DFT results

CrRuIr₄ (C2/m) | r²SCAN | number of 3d electrons per chromium atom in filled states: 5.0 | Cr 3d-band center vs. EF (occupied states): -2.30 eV | number of 4d electrons per ruthenium atom in filled states: 7.2 | Ru 4d-band center vs. EF (occupied states): -3.20 eV | number of 5d electrons per iridium atom in filled states: 7.8 | Ir 5d-band center vs. EF (occupied states): -3.78 eV
NaSeO₂Cl (P2₁/m) | HSE06 | theoretical bandgap energy: 3.53 eV
Sn5Ge4Si (R3m) | MACE-MPA-0 (machine-learned potential) (remark: without LO-TO splitting) | top zone-centre optical mode: 285 cm⁻¹
TlF3 (Pnma) | r²SCAN | elastic constant C11: 162 GPa | elastic constant C12: 67.3 GPa | elastic constant C13: 80.9 GPa | elastic constant C22: 121 GPa | elastic constant C23: 37.2 GPa | elastic constant C33: 82.1 GPa
TlCuPuSeS₂ (P2₁/m) | r2SCAN+rVV10 | average volume per atom: 25.1 Å³/atom
Y2Cu2GeSi (P-6m2) | r²SCAN | R at λ = 450 nm: 34 % | R at λ = 550 nm: 47 % | R at λ = 633 nm: 61 % | R at λ = 650 nm: 62 %
Y₂Pt₃Zn₅ (Cmc2₁) | r²SCAN | ρλ along the worst axis: 53.9 ×10⁻¹⁶ Ω m²
barium trisulfide (100) (P4̄2₁m)/Ba₂OTe (001) (P4/nmm) interface, coincidence cell 2 | r2SCAN+rVV10 with HSE06 band edges | valence band lineup (film measured from the substrate): -1.04 eV | conduction band lineup (film measured from the substrate): -1.00 eV
D019 Ni₃In | r2SCAN with spin–orbit coupling | μ_orb of Ni (spins ∥ [210]): 0.028 μB
Fe₅CoNi₄ (P4/mmm), Li replacing Ni (LiNi) (site 2 of 2), 12.5% Li | PBEsol | a-axis length: 2.470 Å | unit-cell edge length c: 17.72 Å | mean dopant–neighbour distance over the 12 closest atoms: 2.499 Å | relative change in volume per atom: 0.429 %
Ag₂GeS₃ (Cmc2₁), Cr replacing Ge (CrGe) | the study of a defect (r2SCAN, along one configuration coordinate) | full width at half height of the defect luminescence band at room temperature: 0.30 eV | Huang-Rhys factor of the defect: 8.5
Ba₂AgSbO₆ (I4/m) | PBEsol (remark: doubtful) | me*: 1.94 m_0